Simulation summary

* high-pressure clinoenstatite (MgSiO3) [C2/c], Li on Mg's site, site 4e at 0 0.73 0.25: r²SCAN with HSE06 band edges (remark: further charges may be stable) FWHM at room temperature of the luminescence from electron capture by a centre of charge 0 0.84 eV
* IrS₂ [Pnma], sulfur-site fluorine, Wyckoff position 4c at (0.49, 0.25, 0.72): r²SCAN with HSE06 band edges emission linewidth at room temperature for hole capture by the 0 charge state 0.19 eV
* BiBaBS₄ [C2/m], sulfur-on-boron antisite: r²SCAN with HSE06 band edges FWHM at room temperature of the luminescence from electron capture by a centre of charge 0 0.58 eV
* κ-Al₂O₃, interstitial oxygen: r²SCAN with HSE06 band edges (remark: further charges may be stable) emission linewidth at room temperature for hole capture by the -1 charge state 0.98 eV
* Mg₂SrS₃ [P3̄m1], magnesium-site nickel: r²SCAN with HSE06 band edges emission linewidth at room temperature for hole capture by the -1 charge state 0.60 eV
* 4H-SiC, carbon-site hydrogen, 2a position with (x, y, z) = (0, 0, 0.19): r²SCAN with HSE06 band edges (remark: further charges may be stable) emission linewidth at room temperature for hole capture by the 0 charge state 0.46 eV